First-principles data

Within r²SCAN+rVV10, orthorhombic Ca3MgSi2 [Pmn2_1, orthorhombic] is found to have a volume of the conventional unit cell of 300.4 Å³ and a number of atoms in the cell of 12. Within PET-MAD-S 1.6+D3(BJ) (machine-learned potential), Bi2Sb2Se3Te3 [C2/m] is found to have a volume of the conventional unit cell of 616.2 Å³, a number of atoms in the cell of 20 and a volume per atom of 30.81 Å³. cubic Hf6Co7Ga16 [Fm-3m, cubic] was studied in PBE, where its volume of the conventional unit cell (Z = 4) equals 1739 Å³ and its volume per atom equals 14.99 Å³. Within PET-OMAD-S (machine-learned potential), tetragonal Pb3SnTe4 [P4/mmm, tetragonal] is found to have a volume of the conventional unit cell of 263.0 Å³ and a number of atoms in the cell of 8. Within r²SCAN+rVV10, rhombohedral Sb2TeCl [R-3m, rhombohedral] is found to have a volume of the conventional unit cell (hexagonal axes, 24 atoms) of 774.7 Å³. Within PBEsol, CdB2GeO6 [R-3] is found to have a volume of the conventional unit cell (hexagonal axes, Z = 3) of 291.9 Å³. Within r²SCAN+rVV10, tetragonal Cs2CuBr7 [I4/mmm, tetragonal] is found to have a volume of the conventional unit cell (20 atoms) of 675.6 Å³. hexagonal MgTe [P6_422, hexagonal] was studied in LDA, where its volume of the conventional unit cell equals 176.0 Å³ and its number of formula units Z equals 3. orthorhombic MgZnSn2O6 [Pmc2_1, orthorhombic] was studied in SevenNet-l3i5+D3(BJ) (machine-learned potential), where its volume of the conventional unit cell equals 224.1 Å³ and its number of atoms in the cell equals 20. Within PET-OMAD-S (machine-learned potential), TiTaSi2 [P-6m2] is found to have a volume of the conventional unit cell of 60.47 Å³, a number of atoms in the cell of 4 and a volume per atom of 15.12 Å³. Within Stillinger-Weber (force field), trigonal CdHgSTe [P3m1, trigonal] is found to have a volume of the conventional unit cell of 116.5 Å³, a number of atoms in the cell of 4 and a volume per atom of 29.11 Å³. cubic CsPbCl3 [Pm-3m] was studied in PET-OMAD-S (machine-learned potential), where its volume of the conventional unit cell equals 177.2 Å³ and its number of atoms in the cell equals 5. Within r²SCAN, orthorhombic BAl4AsSb4 [Imm2, orthorhombic] is found to have a volume of the conventional unit cell (Z = 2) of 518.6 Å³. Within vdW-DF3-opt2, monoclinic TaW2ReS8 [Cm, monoclinic] is found to have a volume of the conventional unit cell (Z = 2) of 432.0 Å³. monoclinic Cs4Cu2PdS6 [C2/m, monoclinic] was studied in r²SCANh, where its volume of the conventional unit cell (Z = 2) equals 834.3 Å³. cubic Ba3AlO [Pm-3m, cubic] was studied in r²SCAN+rVV10, where its volume of the conventional unit cell (5 atoms) equals 160.9 Å³. Within PBEsol, monoclinic Lu2HfZrN2O4 [C2, monoclinic] is found to have a volume of the conventional unit cell of 254.1 Å³, a number of formula units Z of 2 and a volume per atom of 12.70 Å³. Within PET-OMAD-S (machine-learned potential), trigonal Mg3CdZn4Se8 [P3m1, trigonal] is found to have a volume of the conventional unit cell of 391.3 Å³ and a number of formula units Z of 1. tetragonal Ti2Mo2Ru [I4/mmm, tetragonal] was studied in HSE06, where its volume of the conventional unit cell equals 149.8 Å³ and its number of atoms in the cell equals 10. Within HSE06, Mo6GeSi [Pm-3] is found to have a volume of the conventional unit cell (8 atoms) of 116.5 Å³. Within r²SCAN+D3(BJ), orthorhombic Nb8Sn [Fmmm, orthorhombic] is found to have a volume of the conventional unit cell (Z = 4) of 650.6 Å³. Within r²SCAN+rVV10, tetragonal Hf2Mn [I4/mmm, tetragonal] is found to have a volume of the conventional unit cell of 105.6 Å³ and a number of formula units Z of 2. Within LDA, triclinic Ag2TlGaSSe3 [P1, triclinic] is found to have a volume of the conventional unit cell (Z = 1) of 198.6 Å³ and a volume per atom of 24.82 Å³. orthorhombic RbAuSe [Pmma, orthorhombic] was studied in r²SCAN+rVV10, where its volume of the conventional unit cell (6 atoms) equals 186.5 Å³. Fe2SSe [P4mm] was studied in LDA, where its volume of the conventional unit cell equals 62.92 Å³, its number of formula units Z equals 1 and its volume per atom equals 15.73 Å³. Within RPBE, In2Ge2O7 [Fd-3m] is found to have a volume of the conventional unit cell (Z = 8) of 984.4 Å³. Within PET-MAD-S 1.6 (machine-learned potential), rhombohedral NaMoO3 [R-3c, rhombohedral] is found to have a volume of the conventional unit cell (hexagonal axes, Z = 6) of 342.2 Å³. Within r²SCAN, tetragonal SrSiN2 [I-42d, tetragonal] is found to have a volume of the conventional unit cell (Z = 4) of 210.1 Å³. tetragonal Nb2MnNi9 [P4/mmm, tetragonal] was studied in r²SCAN, where its volume of the conventional unit cell equals 141.7 Å³ and its number of atoms in the cell equals 12. SrZnSn3 [I4mm] was studied in rev-vdW-DF2, where its volume of the conventional unit cell equals 290.3 Å³ and its number of atoms in the cell equals 10. Within TM, cubic MgAu2Ga [Fm-3m, cubic] is found to have a volume of the conventional unit cell (Z = 4) of 265.3 Å³. Within MACE-MPA-0+D3(BJ) (machine-learned potential), La4S5O [Cm] is found to have a volume of the conventional unit cell of 495.8 Å³ and a number of formula units Z of 2.